Calculated properties

Crystal & Symmetry & System & Method & Remark & Result \\
\hline
tetragonal NiZnGe & #139 & - & r²SCAN & - & reflectance at a wavelength of 450 nm 46 %; reflectance at a wavelength of 550 nm 54 %; reflectance at a wavelength of 633 nm 66 %; reflectance at a wavelength of 650 nm 64 % \\
orthorhombic MnAmO$_3$ & #62 & - & r2SCAN+U & - & average Bader volume of Mn 7.7 Å3; average Bader volume of Am 16.7 Å3; average Bader volume of O 11.8 Å3 \\
tetragonal Ba$_3$Er$_2$O$_5$F$_2$ & #139 & - & r²SCAN & - & NN Er–O separation 2.12 angstrom; NN Er–F separation 2.44 angstrom; NN Ba–F separation 2.68 angstrom; NN Ba–O separation 2.68 angstrom \\
trigonal InSbTe & #164 & - & r2SCAN+rVV10 & - & density 5.70 g cm⁻³; energy relative to the most stable decomposition products 35 meV per atom; atomization energy per atom 2.91 eV atom⁻¹; N(E$_F$) 0.02 per eV per atom \\
monoclinic Na$_3$ErBi$_2$Se$_6$ & #12 & - & HSE & 4f levels left out & calculated E$_{gap}$ 2.4 eV \\
K2Sb2Se3S & P1 & - & r2SCAN+rVV10 & - & C11 36.5 GPa; C12 6.3 GPa; C13 9.6 GPa; C22 35.7 GPa; C23 9.5 GPa; C33 62.4 GPa \\
ZnVO3F & P21/m & at 300 K & r²SCAN & - & κ$_{lat}$ 2.4 W/m·K; lattice thermal conductivity without isotope scattering 2.4 W/m·K; phonon thermal conductivity κ$_{ph}$ in grains of size 100 nm 2.2 W/m·K; lattice thermal diffusivity α$_L$ 0.81 mm²/s; isochoric heat capacity Cv 2.92 MJ/(m³ K); heat-capacity-weighted anharmonic linewidth (% of frequency) 7.9 \\
hexagonal Ca$_2$NbIr$_3$ & #194 & - & r²SCAN & - & size of the Nb NMR quadrupolar coupling C$_Q$ 113 MHz; highest nuclear quadrupole resonance frequency of niobium 18.8 MHz \\
hexagonal Hf$_2$Nb$_2$Al$_3$ & #191 & - & r²SCAN & - & C11 278 GPa; C12 56.8 GPa; C13 88.1 GPa; C33 266 GPa; C44 96.0 GPa \\
CuAu-ordered InGaSb$_2$ & #115 & - & GGA-PBEsol & - & average volume per atom 32 Å^3/atom \\
monoclinic Na$_3$AgAu$_2$Se$_3$ & #11 & - & r2SCANh & - & average volume per atom 30 Å^3/atom \\
monoclinic Hf$_4$InN & #10 & - & r²SCAN & - & unscreened Drude plasma energy 2.24 eV; minimum principal-axis bare plasma energy ħω_p,min 1.77 eV; energy of the lowest-lying plasmon 16.43 eV; opaque-surface solar absorptance α$_{sol}$ 45 %; T$_{lum}$ (film thickness 10 nm) 25 %; bandwidth of hyperbolic dispersion 0.00 eV \\